Calculated properties

| Crystal | Space group | Functional | Result |
|---|---|---|---|
| triclinic Mn8Y7SbTe8O48 | #2 | r2SCAN+U | shear modulus 69 GPa; elastic modulus (E) 179 GPa |
| cubic Pt5Co24 | #217 | r²SCAN | shear modulus 68 GPa; elastic modulus (E) 185 GPa |
| hexagonal Al9Co2Ba | #191 | r²SCAN | shear modulus 70 GPa; elastic modulus (E) 166 GPa |
| CaY3Al2 | Pmma | r²SCAN | shear modulus 35.4 GPa; elastic modulus (E) 86.1 GPa; negative ratio of transverse to axial strain 0.22; theoretical density 3.69 g/cc; bulk modulus B 50.3 GPa; universal anisotropic index 0.16 |
| orthorhombic AlYSe3 | #36 | r2SCAN+rVV10 | shear modulus 15.0 GPa; elastic modulus (E) 38.8 GPa; negative ratio of transverse to axial strain 0.29; theoretical density 4.27 g/cc; bulk modulus B 28.3 GPa; universal anisotropic index 2.7 |
| orthorhombic Zr2Hf | #63 | r²SCAN | shear modulus 47.8 GPa; elastic modulus (E) 124 GPa; negative ratio of transverse to axial strain 0.29; theoretical density 8.64 g/cc; bulk modulus B 100 GPa; universal anisotropic index 0.08 |
| tetragonal AlSrBa2 | #123 | r²SCAN | shear modulus 9.6 GPa; elastic modulus (E) 23.6 GPa; negative ratio of transverse to axial strain 0.22; theoretical density 3.34 g/cc; bulk modulus B 13.8 GPa; universal anisotropic index 0.68 |
| rhombohedral BiSc2Se | #166 | r²SCAN | shear modulus 44.5 GPa; elastic modulus (E) 111 GPa; negative ratio of transverse to axial strain 0.25; theoretical density 6.66 g/cc; bulk modulus B 73.3 GPa; universal anisotropic index 0.78 |